CaO₂ (calcium peroxide) in No. 63 / DFT (r2SCAN) / energy relative to the Immm structure: 48.88 meV/atom